crystal, space group, case, method, result
L12 GaFe3, Pm-3m, uniaxial [111] strain of -1.5%, PBEsol+DMFT, electronic heat capacity coefficient 103.28 mJ/(mol K²)
RuMo, C2/m, -, r2SCAN meta-GGA, E_above_hull 93 meV/atom; cohesive energy 5.90 eV atom⁻¹; DOS(E_F) 0.59 per eV per atom; γ_band 2.76 mJ/(mol K²); mass density 11.23 g/cm³
Pd2Ca5Si, I4/mcm, -, r2SCAN meta-GGA, E_above_hull 31 meV/atom; cohesive energy 3.47 eV atom⁻¹; DOS(E_F) 0.51 per eV per atom; γ_band 9.52 mJ/(mol K²); mass density 3.48 g/cm³
Ga2Mg2Sr, I4/mmm, -, r2SCAN meta-GGA, E_above_hull 0.0 meV/atom; cohesive energy 2.57 eV atom⁻¹; DOS(E_F) 0.42 per eV per atom; γ_band 4.95 mJ/(mol K²); mass density 3.81 g/cm³
AlSc5N6, P2/m, -, PET-OMAD-S (machine-learned potential), frequency of the lowest Γ-point optical mode (negative values denote imaginary frequencies) 168.2 cm-1; directionally averaged linear coefficient of thermal expansion (CTE) at room temperature 9.057 ppm/K; mode-averaged Grüneisen parameter at room temperature 1.930; isobaric heat capacity C_p at room temperature 226.9 J/(mol K); third-law entropy at 298.15 K 180.7 J/(mol K)
CuIr3Cr2, P4/mmm, -, PBEsol+DMFT, electronic heat capacity coefficient 15.852 mJ/(mol K²)
RhGe4P4, P1, -, r2SCAN meta-GGA, E_above_hull 81 meV/atom; cohesive energy 4.05 eV atom⁻¹; DOS(E_F) 0.35 per eV per atom; γ_band 7.38 mJ/(mol K²); mass density 5.14 g/cm³
InZnCa, Pnma, -, r2SCAN meta-GGA, E_above_hull 0.0 meV/atom; cohesive energy 2.45 eV atom⁻¹; DOS(E_F) 0.36 per eV per atom; γ_band 2.55 mJ/(mol K²); mass density 5.16 g/cm³
BaSrPdIn, R3m, -, r²SCAN+rVV10, E_above_hull 113 meV/atom; cohesive energy 3.31 eV atom⁻¹; DOS(E_F) 0.81 per eV per atom; γ_band 7.64 mJ/(mol K²); mass density 4.78 g/cm³
Pt3Co2Fe2, Cmmm, -, r2SCAN meta-GGA, E_above_hull 64 meV/atom; cohesive energy 5.34 eV atom⁻¹; DOS(E_F) 0.47 per eV per atom; γ_band 7.77 mJ/(mol K²); mass density 14.49 g/cm³; formation energy per atom including spin-orbit coupling -0.207 eV atom⁻¹
LuSBr, Pmmn, -, r²SCAN+rVV10, vibrational entropy S_vib at T = 50 K 18.3 J/(mol K); vibrational entropy S_vib at T = 100 K 45.3 J/(mol K); vibrational entropy S_vib at T = 200 K 86.1 J/(mol K); vibrational entropy S_vib at T = 298 K 113.4 J/(mol K); vibrational entropy S_vib at T = 600 K 164.1 J/(mol K); vibrational entropy S_vib at T = 1000 K 201.9 J/(mol K)
Ni14Zr2Si3, R-3m, -, r2SCAN meta-GGA, E_above_hull 0.0 meV/atom; cohesive energy 5.24 eV atom⁻¹; DOS(E_F) 0.72 per eV per atom; γ_band 32.1 mJ/(mol K²); mass density 8.14 g/cm³